Computed values

When Ba<sub>2</sub>LaInO<sub>5</sub> (Cmc2<sub>1</sub>) is calculated with DFT-r2SCAN (remark: signs depend on the cell's orientation), the Pockels coefficient (r42) is -1.09 pm/V, the Pockels coefficient (r13) is 0.89 pm/V, the Pockels coefficient (r51) is 0.81 pm/V, the Pockels coefficient (r23) is -0.34 pm/V and the Pockels coefficient (r33) is -0.09 pm/V. We ran DFT-r2SCAN on BaSiB2Se6 (P1) (remark: signs depend on the cell's orientation) and found that its Pockels coefficient (r22) is 3.07 pm/V, its Pockels coefficient (r11) is 2.20 pm/V, its Pockels coefficient (r33) is 1.85 pm/V, its Pockels coefficient (r13) is 1.49 pm/V, its Pockels coefficient (r53) is -1.48 pm/V and its Pockels coefficient (r31) is -1.28 pm/V. We ran DFT-r2SCAN on Ag<sub>2</sub>HgSiSe<sub>2</sub>S<sub>2</sub> (C2) (remark: signs depend on the cell's orientation) and found that its Pockels coefficient (r43) is 11.8 pm/V, its Pockels coefficient (r32) is 11.7 pm/V, its Pockels coefficient (r22) is 6.98 pm/V, its Pockels coefficient (r52) is 4.33 pm/V, its Pockels coefficient (r41) is 3.30 pm/V and its Pockels coefficient (r63) is 3.30 pm/V. We ran DFT-r2SCAN on Cu<sub>2</sub>CdSiTeS<sub>3</sub> (Cm) (remark: signs depend on the cell's orientation) and found that its Pockels coefficient (r42) is 0.65 pm/V, its Pockels coefficient (r21) is -0.60 pm/V, its Pockels coefficient (r62) is -0.44 pm/V and its Pockels coefficient (r23) is 0.36 pm/V. When AgPd(BF4)F2 (P1) is calculated with DFT-r2SCAN (remark: signs depend on the cell's orientation), the Pockels coefficient (r33) is -0.88 pm/V, the Pockels coefficient (r43) is 0.85 pm/V, the Pockels coefficient (r63) is 0.76 pm/V, the Pockels coefficient (r53) is -0.64 pm/V, the Pockels coefficient (r32) is -0.38 pm/V and the Pockels coefficient (r61) is 0.38 pm/V. When MgGa<sub>2</sub>TiO<sub>6</sub> (R3) is calculated with DFT-r2SCAN (remark: signs depend on the cell's orientation), the Pockels coefficient (r33) is -4.58 pm/V, the Pockels coefficient (r11) is -3.69 pm/V, the Pockels coefficient (r13) is -0.98 pm/V, the Pockels coefficient (r22) is 0.60 pm/V, the Pockels coefficient (r51) is -0.37 pm/V and the Pockels coefficient (r41) is -0.27 pm/V. We ran DFT-r2SCAN on In<sub>2</sub>AlF<sub>9</sub> (P321) (remark: signs depend on the cell's orientation) and found that its Pockels coefficient (r41) is 0.27 pm/V and its Pockels coefficient (r11) is 0.17 pm/V. When pseudocubic cadmium indium selenide is calculated with r2SCAN and r2SCAN+rVV10 (remark: signs depend on the cell's orientation), the Pockels coefficient (r63) is -4.33 pm/V and the Pockels coefficient (r41) is -3.98 pm/V.